Computed values

Task: estimate the r2SCAN meta-GGA result for rhombohedral Al4 As2 In1 Sb3 [R3m].
Answer: unit cell volume (hexagonal axes) 837.1 Å³ and number of formula units Z 3

Task: estimate the vdW-DF-cx result for rhombohedral Br6 Na1 Rh1 Sn1 [R3].
Answer: unit cell volume (hexagonal axes) 752.8 Å³, number of atoms in the cell 27 and volume per atom 27.88 Å³

Q: What does r2SCAN meta-GGA give for Cu2SnS3 [Cmc21]?
A: The unit cell volume (Z = 4) is 479.6 Å³ and the volume per atom is 19.98 Å³.

Task: estimate the r²SCAN+SOC result for tetragonal Au2 Pb1 [I41/amd].
Answer: unit cell volume 257.9 Å³ and number of atoms in the cell 12